First-principles data

At the DFT-r2SCAN level, TaNi<sub>4</sub> [I4/m] shows a hydrostatic bulk modulus of 234 GPa.
According to DFT-r2SCAN, Hf<sub>4</sub>MnRu<sub>3</sub> [Pmmm] has a hydrostatic bulk modulus of 199 GPa.
According to DFT-r2SCAN, Y2MnRu2 [Immm] has a hydrostatic bulk modulus of 101 GPa.
According to r²SCAN+rVV10, Ag2TeSeS2 [Cc] has a hydrostatic bulk modulus of 16.8 GPa.